Task: estimate the DFT (PBEsol) result for Ti2W3Tc (P4/mmm).
Answer: enthalpy of formation -0.20 eV atom⁻¹

Q: What does PET-OMat-S (machine-learned potential) give for elpasolite Cs2KScCl6 (Fm-3m)?
A: The enthalpy of formation is -2.27 eV atom⁻¹.

Q: What does DFT (r2SCAN) give for Li5CuS3 (Imm2)?
A: The enthalpy of formation is -1.28 eV atom⁻¹.

Task: estimate the r2SCAN+rVV10 result for Hg3MoO6 (C2).
Answer: enthalpy of formation -1.07 eV atom⁻¹

Q: What does r2SCAN+rVV10 give for Mg2HfC2 (P-3m1)?
A: The enthalpy of formation is -0.16 eV atom⁻¹.

Q: What does r2SCAN+rVV10 give for GdLuS3 (Cmcm)?
A: The enthalpy of formation is -2.37 eV atom⁻¹.

Q: What does DFT (r2SCAN) give for KSn2 (Imma)?
A: The enthalpy of formation is -0.23 eV atom⁻¹.

Task: estimate the DFT (r2SCAN) result for V9Ir3Si4 (I-42m).
Answer: enthalpy of formation -0.60 eV atom⁻¹